* AsCdLaO [P4/nmm]: DFT-r2SCAN average electron effective mass 0.23 mₑ